Calculated properties

According to r2SCAN+rVV10, InPb$_{2}$NaCl$_{8}$ in P2/m, No. 10 has an average Bader charge of Na of 0.89 e, an average Bader charge of Pb of 1.35 e, an average Bader charge of In of 1.76 e and an average Bader charge of Cl of -0.67 e.
According to r²SCAN, Ti$_{3}$Y in P6$_{3}$/mmc, No. 194 has an electronic density of states at the Fermi level N(E$_{F}$) of 0.90 per eV per atom.
According to r2SCAN+rVV10 with HSE06 band edges, $\mathrm{Li_{Cd}}$ in Sn$_{2}$Cd$_{2}$SbP$_{3}$ in C2, No. 5 has an acceptor ionization energy (0/−1) of 0.03 eV and a (0/−1) thermodynamic transition level below the conduction band edge of 0.78 eV.
At the r²SCAN level, crystalline Au$_{3}$Ir deposited on alumina, interfacial oxygen 2 nm⁻² (remark: a learned potential made the glass; this method failed its lab check) shows a WF_eff of 6.008 eV.
At the PBEsol level, Ga$_{5}$NPAs$_{3}$(100) in Imm2, No. 44 (slab thickness = 7.6 Å) shows a surface electron affinity (EA) of 4.61 eV.
At the r²SCAN level, IrHfGe in P-62m, No. 189 shows a reflectance dip wavelength of 560 nm and a reflectance R(λ$_{dip}$) of 44 %.
According to r²SCAN, Au$_{4}$AgPd$_{4}$ in I4/mmm, No. 139 has an energy width ΔE of the hyperbolic window of 0.00 eV and a ⟨ε$_{2}$^inter⟩ (800–2500 nm) of 27.
According to r²SCAN, Co$_{2}$NbTi$_{3}$ in P4/mmm, No. 123 has a C$_{11}$ of 261 GPa, a C$_{12}$ of 92.0 GPa, a C$_{13}$ of 117 GPa, a C$_{33}$ of 203 GPa, a C$_{44}$ of 80.9 GPa and a C$_{66}$ of 47.3 GPa.
According to r²SCAN, M-Ta$_{3}$LiO$_{8}$(110) (top layer O, then O, from the bulk band edges) has a surface electron affinity (EA) of 5.39 eV.
At the r2SCAN+U and HSE06 level, FeNi$_{3}$Se$_{4}$ in P-43m, No. 215 shows a largest longitudinal piezoelectric stress constant of 0.39 C/m², a longitudinal piezoelectric d constant maximised over direction of 12.2 pC/N, a maximum shear piezoelectric response d$_{shear}$ of 19.5 pC/N, a magnitude of d$_{h}$ of 1.7 pC/N, a longitudinal g$_{max}$ of 125 mV m/N and a maximum thickness-mode electromechanical coupling coefficient k_t² of 3.2 %.
According to r²SCAN, AlZn$_{9}$Ag$_{2}$ in P4/mmm, No. 123 has a ΔE$_{f}$ of 0.02 eV atom⁻¹.
At the r²SCAN level, Zr5Ga in Cmmm shows a frequency of the lowest Γ-point optical mode (negative values denote imaginary frequencies) of 94.17 cm^-1.